Crystal  Space group  Functional  Result
chalcopyrite N₂SiZn  -  r²SCAN  electron Fröhlich parameter αe 0.703; electron polaron binding energy 67 meV; e⁻ polaron eff. mass 0.39 m_e; Fröhlich coupling constant α for holes 1.40; binding energy E_pol of a hole polaron 134 meV; polaronic hole mass 1.7 m_e
matlockite-type BrCaH  -  r²SCAN+rVV10 and r²SCAN  electron Fröhlich parameter αe 2.38; electron polaron binding energy 113 meV; e⁻ polaron eff. mass 1.2 m_e; Fröhlich coupling constant α for holes 2.77; binding energy E_pol of a hole polaron 136 meV; polaronic hole mass 2.0 m_e
hexagonal AlCOSc  P6₃mc, no. 186  r²SCAN  electron Fröhlich parameter αe 1.07; electron polaron binding energy 90 meV; e⁻ polaron eff. mass 0.82 m_e; Fröhlich coupling constant α for holes 1.14; binding energy E_pol of a hole polaron 96 meV; polaronic hole mass 1.2 m_e
orthorhombic BaCuScSe₂Te  Cmcm, no. 63  r²SCAN+rVV10 and r²SCAN  electron Fröhlich parameter αe 1.73; electron polaron binding energy 39 meV; e⁻ polaron eff. mass 1.1 m_e; Fröhlich coupling constant α for holes 1.28; binding energy E_pol of a hole polaron 28 meV; polaronic hole mass 0.51 m_e
orthorhombic O₅Sn₂Zn  Cmcm, no. 63  r²SCAN  electron Fröhlich parameter αe 1.49; electron polaron binding energy 84 meV; e⁻ polaron eff. mass 0.33 m_e; Fröhlich coupling constant α for holes 4.45; binding energy E_pol of a hole polaron 267 meV; average LO phonon energy 55 meV
cubic ordered In₀.₂₅Al₀.₇₅As  P4̄3m, no. 215  r²SCAN  electron Fröhlich parameter αe 0.323; electron polaron binding energy 13 meV; Fröhlich coupling constant α for holes 0.340; binding energy E_pol of a hole polaron 14 meV; average LO phonon energy 40 meV
rhombohedral CaIn₂O₆Ti  R3, no. 146  r²SCAN  electron Fröhlich parameter αe 1.51; electron polaron binding energy 116 meV; e⁻ polaron eff. mass 0.63 m_e; average LO phonon energy 75 meV
InGa7As8  F-43m  r²SCAN  electron Fröhlich parameter αe 0.054; electron polaron binding energy 1.8 meV; e⁻ polaron eff. mass 0.046 m_e; Fröhlich coupling constant α for holes 0.160; binding energy E_pol of a hole polaron 5.4 meV; polaronic hole mass 0.44 m_e
monoclinic CHF₂KO₄S₂  P2₁/c, no. 14  r²SCAN+rVV10 and r²SCAN  electron Fröhlich parameter αe 11.3; average LO phonon energy 41 meV
trigonal BiLaO₆Sn  P3̄1c, no. 163  r²SCAN  electron Fröhlich parameter αe 2.25; electron polaron binding energy 126 meV; e⁻ polaron eff. mass 0.93 m_e; average LO phonon energy 54 meV
monoclinic AlO₄P  C2, no. 5  r²SCAN  electron Fröhlich parameter αe 2.11; electron polaron binding energy 194 meV; e⁻ polaron eff. mass 0.88 m_e; average LO phonon energy 89 meV
monoclinic F₇SmSn  P2₁/c, no. 14  r²SCAN  electron Fröhlich parameter αe 4.68; electron polaron binding energy 231 meV; e⁻ polaron eff. mass 2.7 m_e; average LO phonon energy 46 meV
TlH2PO3  Pna21  r²SCAN  electron Fröhlich parameter αe 4.25; electron polaron binding energy 154 meV; Fröhlich coupling constant α for holes 8.84; average LO phonon energy 34 meV
hexagonal F₂OSeSm₂  P6₃/m, no. 176  r²SCAN  electron Fröhlich parameter αe 2.25; electron polaron binding energy 104 meV; e⁻ polaron eff. mass 1.0 m_e; average LO phonon energy 45 meV
orthorhombic BiClO₂Pb  Cmcm, no. 63  r²SCAN  electron Fröhlich parameter αe 1.82; electron polaron binding energy 70 meV; e⁻ polaron eff. mass 0.49 m_e; average LO phonon energy 38 meV
half-Heusler AsLiMg  -  r²SCAN  electron Fröhlich parameter αe 0.598; electron polaron binding energy 24 meV; e⁻ polaron eff. mass 0.34 m_e; Fröhlich coupling constant α for holes 0.914; binding energy E_pol of a hole polaron 38 meV; polaronic hole mass 0.80 m_e
trigonal OZn  P3m1, no. 156  r²SCAN  electron Fröhlich parameter αe 0.709; electron polaron binding energy 50 meV; e⁻ polaron eff. mass 0.22 m_e; Fröhlich coupling constant α for holes 2.13; binding energy E_pol of a hole polaron 152 meV
spinel CdS₄Y₂  Fd3̄m, no. 227  r²SCAN+rVV10 and r²SCAN  electron Fröhlich parameter αe 1.02; electron polaron binding energy 39 meV; e⁻ polaron eff. mass 0.32 m_e; Fröhlich coupling constant α for holes 1.97; binding energy E_pol of a hole polaron 76 meV; polaronic hole mass 1.7 m_e
orthorhombic HfLaNO₂  I2₁2₁2₁, no. 24  r²SCAN  electron Fröhlich parameter αe 1.89; electron polaron binding energy 132 meV; e⁻ polaron eff. mass 1.1 m_e; Fröhlich coupling constant α for holes 2.62; binding energy E_pol of a hole polaron 183 meV; polaronic hole mass 2.4 m_e
rhombohedral O₁₂P₃TaTi  R3c, no. 161  r²SCAN  electron Fröhlich parameter αe 7.39; average LO phonon energy 92 meV
tetragonal AuF₄Na  I4/mcm, no. 140  r²SCAN  electron Fröhlich parameter αe 7.03; average LO phonon energy 37 meV
Ca4PdO6  R-3c  r²SCAN  electron Fröhlich parameter αe 3.65; electron polaron binding energy 217 meV; average LO phonon energy 56 meV
BiInO3  Pnma  r²SCAN  electron Fröhlich parameter αe 2.18; electron polaron binding energy 113 meV; e⁻ polaron eff. mass 1.0 m_e; Fröhlich coupling constant α for holes 4.77; binding energy E_pol of a hole polaron 256 meV; polaronic hole mass 12 m_e
monoclinic ordered Hf₀.₅Zr₀.₅S₃  Pm, no. 6  r²SCAN+rVV10 and r²SCAN  electron Fröhlich parameter αe 0.762; electron polaron binding energy 28 meV; e⁻ polaron eff. mass 0.92 m_e; average LO phonon energy 36 meV
monoclinic CLaO  C2/m, no. 12  r²SCAN  electron Fröhlich parameter αe 4.09; electron polaron binding energy 249 meV; Fröhlich coupling constant α for holes 4.28; binding energy E_pol of a hole polaron 263 meV; average LO phonon energy 58 meV
monoclinic Ba₂ClF₇Zn₂  P2₁/m, no. 11  r²SCAN  electron Fröhlich parameter αe 4.76; electron polaron binding energy 174 meV; e⁻ polaron eff. mass 1.9 m_e; average LO phonon energy 34 meV
tetragonal O₅ReSm₂  P4/n, no. 85  r²SCAN  electron Fröhlich parameter αe 2.42; electron polaron binding energy 137 meV; e⁻ polaron eff. mass 1.7 m_e; Fröhlich coupling constant α for holes 3.50; binding energy E_pol of a hole polaron 207 meV; average LO phonon energy 56 meV
trigonal InSiTe₃  P3̄1m, no. 162  r²SCAN+rVV10 and r²SCAN  electron Fröhlich parameter αe 0.470; electron polaron binding energy 7.8 meV; e⁻ polaron eff. mass 0.30 m_e; Fröhlich coupling constant α for holes 0.573; binding energy E_pol of a hole polaron 9.5 meV; polaronic hole mass 0.45 m_e
monoclinic BaF₈Sc₂  C2/m, no. 12  r²SCAN  electron Fröhlich parameter αe 12.7; average LO phonon energy 58 meV
monoclinic F₈HfSn₂  C2/m, no. 12  r²SCAN+rVV10 and r²SCAN  electron Fröhlich parameter αe 6.50; Fröhlich coupling constant α for holes 6.60; average LO phonon energy 46 meV
orthorhombic BiCuF₂S  Cmcm, no. 63  r²SCAN  electron Fröhlich parameter αe 2.46; electron polaron binding energy 72 meV; e⁻ polaron eff. mass 0.74 m_e; Fröhlich coupling constant α for holes 3.45; binding energy E_pol of a hole polaron 98 meV; polaronic hole mass 2.2 m_e
monoclinic BrCuH₆N₂  C2/c, no. 15  r²SCAN+rVV10 and r²SCAN  electron Fröhlich parameter αe 2.92; electron polaron binding energy 59 meV; e⁻ polaron eff. mass 0.92 m_e; average LO phonon energy 19 meV